Computed values

Formula & Space group & System & Functional & Remark & Result \\
\hline
TlScCl$_4$ & #13 & - & HSE06 & - & calculated band-gap energy 4.46 eV \\
Na2ThPuTe4 & P2/m & - & r2SCAN+rVV10 & - & thorium site moment 0.12 Bohr magnetons; plutonium site moment 5.32 Bohr magnetons \\
amorphous Hf82Si18 oxide & - & - & r2SCAN+rVV10 & a learned potential made the glass; this method failed its lab check; its conductivities tend to be low & κ$_{AF}$(600 K) 0.890 W m-1 K-1 \\
NbO$_2$ & #13 & - & r2SCAN & - & C$_{abs}$/V of a small sphere in water (400–700 nm) 23 μm²/μm³; C$_{abs}$/V of a small sphere in water (700–1350 nm) 9.9 μm²/μm³ \\
Ba$_3$As$_4$O & #14 & - & r2SCAN+rVV10 & - & elastic constant C$_{46}$ -3.8 GPa \\
BaFeZnP2 & #129 & double counting: fixed, kelvin: 600 & PBEsol+DMFT at 600 K with a fixed double counting & - & magnetic-ion contribution to the states at the poorer edge of the DMFT gap (0 if there is no gap or a wide band sets it) 0.00 % \\
SrPbSn$_2$O$_6$ & #121 & (100)-plane biaxial strain: +3%, cell clamped out of plane & HSE06 & - & E$_{onset}$ (α = 10 μm⁻¹) 4.521 eV; reflectance (589 nm) 12.94 %; refractive index at 589 nm 2.123; imaginary part of the refractive index at 589 nm 0.000; refractive index at 193 nm 2.288; imaginary part of the refractive index at 193 nm 1.015 \\
LuScO3 & R3c & - & r2SCAN & doubtful: two programs disagree under PBEsol & conduction-band effective mass 2.08 mₑ \\
IrCuGaAl & #67 & - & r2SCAN & - & width of the hyperbolic region 0.00 eV; absorptive part ε$_2$ of the interband dielectric function averaged from 800 to 2500 nm 6.9 \\
Zr$_2$Ni$_2$GaBi(001) surface & #122 & outermost layer 2 Ni, subsurface Zr, from the bulk band edges & HSE06 & - & conduction band minimum below the vacuum level 3.71 eV \\
MoVSe$_4$ & #51 & neutral molybdenum vacancy (Vac$_\text{Mo}$), simulation box of 24 atoms & r2SCAN+rVV10 & - & density of states within about 0.4 eV of the Fermi energy 0.398 states/eV per atom; spin polarization near the Fermi level -13.99 %; total magnetization of the cell 1.688 Bohr magnetons; largest local magnetic moment (spin contribution) 0.996 Bohr magnetons \\
F-43m BN(110) on P3221 SiO2(10-10) & - & - & r2SCAN+rVV10 with HSE06 band edges & - & VBO (BN relative to SiO$_2$) 1.87 eV; CBO (BN relative to SiO$_2$) -0.20 eV \\
Bi$_4$V$_2$O$_{11}$ & #8 & self-trapped hole (STH) & r2SCAN & The perfect crystal gains by a distortion that a defect or a carrier set off in another calculation, so it is probably unstable at 0 K, and these numbers are for the undistorted form & E$_{trap}$ 0.38 eV; level energy relative to the VBM (E − E$_{VBM}$) 1.71 eV; lattice distortion energy 1.31 eV \\
NiTeSe$_4$ & #12 & - & r2SCAN+rVV10 & - & formation enthalpy -0.07 eV atom⁻¹ \\
K$_2$NaNpF$_6$ & #14 & Mössbauer hyperfine parameters of 237Np & r2SCAN & - & Np isomer shift δ (vs. NpAl$_2$) 34 mm/s \\
LaTa$_2$Si$_2$ & #139 & - & PBEsol & - & density of states within about 0.2 eV of the Fermi energy 0.367 states/eV per atom \\
CdBeTe$_2$ & #33 & - & r2SCAN+rVV10 & - & largest principal effective mass of holes 1.11 mₑ; VB1–VB2 splitting at the VBM 0.02 eV; minimum splitting between the top two valence bands near the VBM 0.00 eV; energy separation between the VBM and the opposite-spin valence band edge 0.00 eV \\
ZnTaPt$_2$ & #25 & - & PET-OMAD-S (machine-learned potential) & - & bulk modulus B 215 GPa \\
Li$_2$SnS$_3$ & #44 & - & LDA & - & conduction-band effective mass 0.31 mₑ \\
V$_3$S$_4$ & #12 & neutral sulfur vacancy (Vac$_\text{S}$), Wyckoff 4i, x = 0.12, y = 0, z = 0.45, sulfur-rich growth & r2SCAN & - & E$_f$ (unrelaxed) 3.87 eV; net moment change 1.9 Bohr magnetons \\
IrSn$_2$ & #225 & - & BEEF-vdW & - & density of states within about 0.4 eV of the Fermi energy 0.445 states/eV per atom \\
TlBiO$_3$ & #62 & - & G0W0 with spin-orbit coupling & - & calculated band-gap energy 1.75 eV \\
Nb$_2$Te$_9$ & #2 & - & r2SCAN+rVV10 & - & bulk modulus B 19 GPa \\
FeTeSe & #31 & - & r2SCAN & - & average volume per atom 22.3 Å3/atom \\